First-principles data

* TlAlSe2 (space group I4/mcm): a learned potential, harmonic, on a structure that the potential relaxed and DFT didn't edge ratio ν$_{high}$/ν$_{low}$ of the lowest-lying vibrational band gap predicted by an ML potential (1 for a gapless spectrum) 1.39, zero-point vibrational energy (ZPVE) from a machine-learning interatomic potential 29.1 meV atom⁻¹, S$_{vib}$ (298 K, MLIP) 166.4 J/(mol K)
* platinum germanide (Pt$_4$Ge$_5$) (space group Pmn2$_1$, No. 31): PET-MAD, harmonic, on a structure that the potential relaxed and DFT didn't edge ratio ν$_{high}$/ν$_{low}$ of the lowest-lying vibrational band gap predicted by an ML potential (1 for a gapless spectrum) 1, zero-point vibrational energy (ZPVE) from a machine-learning interatomic potential 25.6 meV atom⁻¹, S$_{vib}$ (298 K, MLIP) 346.5 J/(mol K)
* vanadium copper silicide (VCuSi) (space group P4/nmm, No. 129): PET-MAD, harmonic, on a structure that the potential relaxed and DFT didn't edge ratio ν$_{high}$/ν$_{low}$ of the lowest-lying vibrational band gap predicted by an ML potential (1 for a gapless spectrum) 1.21, zero-point vibrational energy (ZPVE) from a machine-learning interatomic potential 46.9 meV atom⁻¹, S$_{vib}$ (298 K, MLIP) 72.3 J/(mol K)
* Cl1 Rh1 Se3 Si1 (space group C2/m, No. 12): PET-MAD, harmonic, on a structure that the potential relaxed and DFT didn't edge ratio ν$_{high}$/ν$_{low}$ of the lowest-lying vibrational band gap predicted by an ML potential (1 for a gapless spectrum) 1.42, zero-point vibrational energy (ZPVE) from a machine-learning interatomic potential 36.9 meV atom⁻¹, S$_{vib}$ (298 K, MLIP) 199.2 J/(mol K)
* WNiCu$_2$ intermetallic (space group P$\bar{3}$, No. 147): a learned potential, harmonic, on a structure that the potential relaxed and DFT didn't edge ratio ν$_{high}$/ν$_{low}$ of the lowest-lying vibrational band gap predicted by an ML potential (1 for a gapless spectrum) 1.16, zero-point vibrational energy (ZPVE) from a machine-learning interatomic potential 32.3 meV atom⁻¹, S$_{vib}$ (298 K, MLIP) 126.0 J/(mol K)
* Ga2 Pt1 S6 Si1 (space group P$\bar{1}$, No. 2): PET-MAD, harmonic, on a structure that the potential relaxed and DFT didn't edge ratio ν$_{high}$/ν$_{low}$ of the lowest-lying vibrational band gap predicted by an ML potential (1 for a gapless spectrum) 1.05, zero-point vibrational energy (ZPVE) from a machine-learning interatomic potential 46.0 meV atom⁻¹, S$_{vib}$ (298 K, MLIP) 268 J/(mol K)
* tantalum silicide (TaSi) (space group P2$_1$3, No. 198): PET-MAD, harmonic, on a structure that the potential relaxed and DFT didn't edge ratio ν$_{high}$/ν$_{low}$ of the lowest-lying vibrational band gap predicted by an ML potential (1 for a gapless spectrum) 1.59, zero-point vibrational energy (ZPVE) from a machine-learning interatomic potential 41.2 meV atom⁻¹, S$_{vib}$ (298 K, MLIP) 57.4 J/(mol K)
* barium titanium phosphide (BaTiP$_2$) (space group P4/nmm, No. 129): PET-MAD, harmonic, on a structure that the potential relaxed and DFT didn't edge ratio ν$_{high}$/ν$_{low}$ of the lowest-lying vibrational band gap predicted by an ML potential (1 for a gapless spectrum) 1.04, zero-point vibrational energy (ZPVE) from a machine-learning interatomic potential 37.5 meV atom⁻¹, S$_{vib}$ (298 K, MLIP) 126.8 J/(mol K)
* Ga1 Nb1 O5 Sb1 (space group P$\bar{1}$, No. 2): PET-MAD, harmonic, on a structure that the potential relaxed and DFT didn't edge ratio ν$_{high}$/ν$_{low}$ of the lowest-lying vibrational band gap predicted by an ML potential (1 for a gapless spectrum) 1, zero-point vibrational energy (ZPVE) from a machine-learning interatomic potential 64.6 meV atom⁻¹, S$_{vib}$ (298 K, MLIP) 165.6 J/(mol K)
* CrNbO4 (space group Pnc2): a learned potential, harmonic, on a structure that the potential relaxed and DFT didn't edge ratio ν$_{high}$/ν$_{low}$ of the lowest-lying vibrational band gap predicted by an ML potential (1 for a gapless spectrum) 1, zero-point vibrational energy (ZPVE) from a machine-learning interatomic potential 76.0 meV atom⁻¹, S$_{vib}$ (298 K, MLIP) 93.0 J/(mol K)
* LaTi4Pd2 (space group Cmmm): a learned potential, harmonic, on a structure that the potential relaxed and DFT didn't edge ratio ν$_{high}$/ν$_{low}$ of the lowest-lying vibrational band gap predicted by an ML potential (1 for a gapless spectrum) 1, zero-point vibrational energy (ZPVE) from a machine-learning interatomic potential 31.3 meV atom⁻¹, S$_{vib}$ (298 K, MLIP) 238.0 J/(mol K)